DFT results

Q: What does r2SCAN give for LiGdCr2O8 (I-4m2)?
A: The other spins edge below the valence band top is 0.01 eV and the other spins edge above the conduction band bottom is 0.08 eV.